Al2InSb3 in Cc | HSEsol | net moment: 0.00 μB/formula unit
Pd2YLiP2 in P63/mmc | DFT-PBEsol | net moment: 0.00 μB/formula unit
V2Cr3Li2S8 in P-3m1 | r²SCAN+rVV10 | net moment: 0.00 μB/formula unit
ZnCs2GeS4 in C2 | r²SCAN+rVV10 | net moment: 0.00 μB/formula unit
CrMnBiO6 in P42nm | DFT-r2SCAN | net moment: 0.00 μB/formula unit
Hf3Sn in Pm-3m | DFT-r2SCAN | net moment: 0.00 μB/formula unit
AuHgTe2 in C2/m | r²SCAN+rVV10 | net moment: 0.00 μB/formula unit
FeIn2O5H in R3m | r²SCAN+rVV10 | net moment: 0.00 μB/formula unit
IrLaSbO6 in P-31m | DFT-r2SCAN (remark: another spin order may be lower) | net moment: 1.00 μB/formula unit
Be3MgO4 in Pca21 | DFT-HSE06 | net moment: 0.00 μB/formula unit
PdKCsSe2 in Pmmn | r²SCAN+rVV10 | net moment: 0.00 μB/formula unit
TaOsSb in F-43m | DFT-r2SCAN | net moment: 0.00 μB/formula unit